Calculated properties

1. CoCu5 (P2/m): optB86b-vdW (remark: another spin order may be lower) magnetic moment 1.21 μB/formula unit
2. RbBrCl2 (P63/mmc): HSE06+D3 total magnetic moment 0.00 μB/formula unit
3. CoNi₂Pt₇ intermetallic (#10): DFT (r2SCAN) (remark: the magnetic order is undecided) magnetic moment per formula unit 5.92 μB
4. TlMo₃Te₃ (thallium molybdenum telluride) (#176): r2SCAN+rVV10 magnetic moment 0.00 μB/formula unit
5. PtBeSi (I-42d): DFT (r2SCAN) total spin moment per formula unit 0.00 μB
6. K2NaCuCl5 (Cmc21): r2SCAN+U+rVV10 total magnetic moment per formula unit 0.00 μB
7. Li₇Ga₃C₁₈ (lithium gallium carbide) (#156): r2SCAN+rVV10 total magnetic moment 0.00 μB/formula unit
8. Ni2RuAl3 (P4/mmm): DFT (r2SCAN) total magnetic moment 0.00 μB/formula unit
9. Fe₂Co₅Si (iron cobalt silicide) (#55): DFT (r2SCAN) total magnetization 13.16 μB per formula unit
10. SrP₃ (strontium phosphide) (#12): DFT (r2SCAN) net moment 0.00 μB/formula unit
11. Ag₂SeF₆ (#136): hybrid DFT (HSE06) net magnetic moment 0.00 μB/formula unit
12. LaCrS₃ (lanthanum chromium sulfide) (#62): DFT (r2SCAN) (remark: other calculations of this phase find no net moment) magnetic moment per formula unit 3.0 μB
13. KSc6Zr2N9 (P-3m1): DFT (r2SCAN) net moment 0.00 μB/formula unit
14. Si₄BiAs₅ (#8): r2SCAN+rVV10 total magnetic moment 0.00 μB per formula unit
15. BaOsF6 (R-3): DFT (r2SCAN) (remark: the magnetic order is undecided) total magnetic moment per formula unit 2.0 μB
16. KPtSb₂ (potassium platinum antimonide) (#63): r2SCAN+rVV10 magnetic moment 0.00 μB per formula unit